First-principles data

Task: estimate the r2SCAN and r2SCAN+rVV10 result for BaSe2S (P-42_1m, No. 113) (remark: signs depend on the cell's orientation).
Answer: electronic contribution to the Pockels coefficient r41 0.34 pm/V and electronic contribution to the Pockels coefficient r63 0.29 pm/V

Task: estimate the r2SCAN and r2SCAN+rVV10 result for Ga3AsSe3 (Cm, No. 8) (remark: signs depend on the cell's orientation).
Answer: electronic contribution to the Pockels coefficient r42 3.32 pm/V, electronic contribution to the Pockels coefficient r23 3.20 pm/V, electronic contribution to the Pockels coefficient r31 2.26 pm/V, electronic contribution to the Pockels coefficient r11 -2.71 pm/V, electronic contribution to the Pockels coefficient r53 2.27 pm/V and electronic contribution to the Pockels coefficient r21 0.99 pm/V